According to DFT-r2SCAN, Fe5Co2 (R-3m) has a net magnetization of 2.47 μB per atom.